Calculated properties

Task: estimate the DD-RSH-CAM result for Ag substituting for Zn in wurtzite ZnSe (space group P63mc) (1 in 18) (remark: doubtful).
Answer: net μ<sub>spin</sub> per cell 1 μ_B

Task: estimate the LDA result for S<sub>F</sub> in Y<sub>2</sub>SrF<sub>8</sub> (space group P4/mmm, No. 123) (1 out of 24).
Answer: net μ<sub>spin</sub> per cell 1 μ_B and highest spin moment of any atom 0.803 μ_B